Simulation summary

Q: What does r²SCAN+U give for WMnZn2O6 (P21/c, no. 14)?
A: The energy above hull (E_hull) is 101 meV/atom and the density is 7.18 g/cm3.

Q: What does r²SCAN+U give for tungsten pentoxide (C2/c, no. 15)?
A: The maximum magnetic moment on an individual atom is 0.38 μ_B, the magnetic polarization J is 0.00 T and the energy advantage of parallel spin alignment over the best alternative arrangement is -4 meV per magnetic atom.

Task: estimate the HSE06 result for VMgY2O6 (R-3, no. 148).
Answer: calculated smallest valence-to-conduction band separation at the same k-point 2.92 eV

Q: What does r2SCAN give for Pt3Ni2Ta3 (Immm, no. 71)?
A: The real part of the dielectric function at 633 nm is 4.2 and the ε″(633 nm) is 29.

Task: estimate the r2SCAN result for TbIr2Si2 (I4/mmm).
Answer: shear modulus G 116 GPa, elastic modulus (E) 289 GPa, ν 0.25, density 12.1 g/cm3, bulk modulus of elasticity 188 GPa and universal anisotropy 0.15

Task: estimate the HSE06 result for La2TeSeHF (Imm2, no. 44).
Answer: calculated bandgap energy 1.97 eV

Q: What does r²SCAN+rVV10 give for tetragonal WSi2(110)/orthorhombic Bi2GeO5(100) (remark: this method failed a lab check: work of separation)?
A: The ideal work of separation is 1.86 J m-2.

Q: What does r2SCAN give for Al2CuRhLa (P4/nmm, no. 129)?
A: The electronic DOS at the Fermi energy is 0.52 per eV per atom.

Q: What does r²SCAN+U and HSE06 give for CrAlInF6 (C2, no. 5)?
A: The C46 is -3.2 GPa.

Q: What does r2SCAN give for spinel cadmium thioaluminate (Fd-3m, no. 227)?
A: The shear modulus G is 36 GPa and the elastic modulus (E) is 96 GPa.

Q: What does r2SCAN give for HfMg14Ca (P-6m2, no. 187)?
A: The electron occupation of the 5d subshell per hafnium atom is 4.0 and the mean energy of the filled hafnium 5d states measured from the Fermi level is -1.15 eV.

Q: What does Boltzmann equation in r²SCAN+rVV10 give for defect chalcopyrite zinc indium selenide?
A: The wave-like tunneling fraction of the lattice thermal conductivity at 300 K from the Boltzmann transport equation with r2SCAN is 1.32 %, the lattice thermal conductivity anisotropy ratio κ_max/κ_min at 300 K (BTE, r2SCAN) is 1.08, the minimum over directions of the lattice thermal conductivity κl at 300 K from r2SCAN Boltzmann transport is 4.74 W m⁻¹ K⁻¹, the ⟨Γ/ω⟩ (phonon BTE, r2SCAN, 300 K) is 0.88 % and the mean κ_lat at T = 300 K obtained by solving the phonon Boltzmann equation with r2SCAN force constants is 4.87 W m⁻¹ K⁻¹.

Q: What does SevenNet-l3i5 (machine-learned potential) give for the (001) surface of MgTi4N5 (Immm) (14.9 Å film)?
A: The surface energy γ is 2.50 J m-2.

Q: What does r²SCAN+U give for FeCa4O5 (C2/m, no. 12) (temperature: 300 K)?
A: The median phonon MFP for thermal transport is 57 nm, the median vg of heat-carrying phonons is 4.2 km s⁻¹ and the median lifetime of heat-carrying phonons is 11 ps.

Task: estimate the r²SCAN with HSE06 band edges result for Te_Sb in PtSiSb (Pbca, no. 61).
Answer: trap level Et − Ev (0/+1) 0.38 eV and trap depth Ec − Et (0/+1) 0.01 eV

Measurements on Tb2O3 (C2/m) find a density of 8.561 g/cm³ (monoclinic).
Q: What does r2SCAN give for monoclinic terbium(III) oxide (remark: 4f levels left out)?
A: The energy above hull (E_hull) is 23 meV/atom and the density is 8.70 g/cm3.

Q: What does r2SCAN give for Ba2ZnAl2 (Immm)?
A: The electron occupation of the 5p subshell per barium atom is 6.0, the mean energy of the filled barium 5p states measured from the Fermi level is -14.15 eV, the electron occupation of the 3d subshell per zinc atom is 9.9, the mean energy of the filled zinc 3d states measured from the Fermi level is -7.35 eV, the electron occupation of the 3p subshell per aluminum atom is 3.1 and the mean energy of the filled aluminum 3p states measured from the Fermi level is -1.67 eV.

Q: What does r2SCAN give for GaRh5Hf2B2 (P4/mbm, no. 127)?
A: The worst-axis resistivity scaling figure of merit ρ0 × λ is 45.7 ×10⁻¹⁶ Ω m².

Task: estimate the r2SCAN result for ZrMnNaS3 (Cmcm, no. 63).
Answer: avg. Bader charge (Na) 0.89 e, avg. Bader charge (Mn) 0.98 e, avg. Bader charge (Zr) 1.98 e and avg. Bader charge (S) -1.28 e

Q: What does r2SCAN give for Pd2Y3La2 (C2/m, no. 12)?
A: The electronic DOS at the Fermi energy is 0.89 per eV per atom.

Task: estimate the r²SCAN+U result for AgFe3C4O12 (R32, no. 155).
Answer: energy above hull (E_hull) 28 meV/atom and density 4.10 g/cm3

Q: What does r²SCAN with spin–orbit coupling give for GaInCu2Te4 (I-4, no. 82) (remark: The undoped crystal's own electrons and holes change the coefficient by 10 μV/K or more up to 10¹⁸ per cm³ at 600 K and up to 10¹⁹ at 900 K, and the second set's often at heavier doping and lower temperature too. Those values, of which some even have their sign reversed, hang on the gap, and on giving electrons and holes the same relaxation time. r2SCAN usually makes a gap too narrow. HSE06 gives these bands a gap of 1.00 eV)?
A: The intrinsic carrier density at 300 K is 2.4e+14 cm⁻³, the intrinsic carrier density at 600 K is 9.4e+16 cm⁻³ and the intrinsic carrier density at 900 K is 1.3e+18 cm⁻³.

Task: estimate the r²SCAN with HSE06 band edges result for Br_S in Pt2CuS4 (P2/m, no. 10) (2m site at (0.25, 0, 0.76)).
Answer: unpaired electron number in the q = +1 state 0.00 and unpaired electron number in the q = 0 state 1

Task: estimate the HSE06 result for calcium gallate (Fd-3m, no. 227).
Answer: conduction-band DOS effective mass from HSE06 0.32 m₀, n-type Fermi surface complexity factor Nv*K* from HSE06 1, HSE06 electron effective mass along the lightest direction 0.33 m₀, HSE06 electron effective mass along the heaviest direction 0.33 m₀, smallest HSE06 direct gap between the first and second conduction bands near the band edge 2.98 eV and assured Fermi surface complexity factor for electrons from HSE06 1